Calculated properties

| formula | method | remark | result |
|---|---|---|---|
| Fm-3m CaS(100) on P-4m2 InGaAs2(100) [zincblende (110)] | r2SCAN+rVV10 | - | work of separation W_sep 0.602 J/m²; shortest interfacial contact distance 2.79 Å; interface dipole -1.37 eV |
| AgMg (110) on a NiSi (111) substrate | r2SCAN+rVV10 | - | work of separation W_sep 2.22 J/m²; work of adhesion W_ad (at most 2γ_metal) 2.18 J/m²; equilibrium contact angle 0 deg; interfacial distance 1.85 Å |
| P63/mmc Ti(10-10) on Cmcm BaPdS2(010) | r2SCAN+rVV10 | this method failed a lab check: work of separation | work of separation W_sep 3.06 J/m² |
| I4/mmm Gd2BiO2(001) on P-3m1 ZrSe2(0001) | r2SCAN+rVV10 | this method failed a lab check: work of separation | work of separation W_sep 2.25 J/m² |
| tetragonal Pt2Si (100) with a cubic RuAl (100) overlayer | r2SCAN+rVV10 | - | work of separation W_sep 4.15 J/m²; shortest interfacial contact distance 2.29 Å; contact potential difference -0.73 eV |
| Fm-3m SrS(100) on P-3m1 Ba5Ta4O15(0001) | r2SCAN+rVV10 | - | work of separation W_sep 0.486 J/m²; shortest interfacial contact distance 2.69 Å; interface dipole 1.40 eV |
| cubic CaS (100) with a cubic Pd (110) overlayer, fit 2 | r2SCAN+rVV10 | this method failed a lab check: work of separation | work of separation W_sep 1.95 J/m² |
| trigonal HfS2 (0001) with a rhombohedral Ga2O3 (0001) overlayer | r2SCAN+rVV10 | - | work of separation W_sep 0.44 J/m²; shortest interfacial contact distance 2.70 Å; interface dipole 0.62 eV |
| Pm-3m SrZrO3(110) on P63/mmc CaIn2P2(10-10) | r2SCAN+rVV10 | - | work of separation W_sep 0.49 J/m²; shortest interfacial contact distance 2.20 Å; interface dipole -0.52 eV |
| Fm-3m Pd(100) on Pm-3m YMg(100) | r2SCAN+rVV10 | - | work of separation W_sep 4.54 J/m²; shortest interfacial contact distance 2.74 Å; contact potential difference 2.20 eV |
| Bi (0001) on a VC (001) substrate | r2SCAN+rVV10 | - | work of separation W_sep 0.63 J/m²; work of adhesion W_ad (at most 2γ_metal) 0.62 J/m²; equilibrium contact angle 0 deg; interfacial distance 2.78 Å |
| cubic ScRh3 (100) with a cubic Na (100) overlayer | r2SCAN+rVV10 | - | work of separation W_sep 1.81 J/m²; shortest interfacial contact distance 2.81 Å; contact potential difference -2.27 eV |
| hexagonal WSe2 (0001) with a trigonal SrMg2Bi2 (0001) overlayer | r2SCAN+rVV10 | - | work of separation W_sep 0.353 J/m²; shortest interfacial contact distance 3.03 Å; interface dipole 0.109 eV |
| Ag (001) on a W-terminated WC (0001) substrate | r2SCAN+rVV10 | - | work of separation W_sep 3.20 J/m²; work of adhesion W_ad (at most 2γ_metal) 2.59 J/m²; equilibrium contact angle 0 deg; interfacial distance 2.34 Å |
| tetragonal BaTiO3 (100) with a tetragonal Bi2OS2 (001) overlayer | r2SCAN+rVV10 | - | work of separation W_sep 1.29 J/m²; shortest interfacial contact distance 2.59 Å; interface dipole -0.0420 eV |
| I4/mmm La2O2Te(101) on P63mc MgTe(10-10) | r2SCAN+rVV10 | - | work of separation W_sep 0.73 J/m²; shortest interfacial contact distance 1.95 Å; interface dipole -3.08 eV |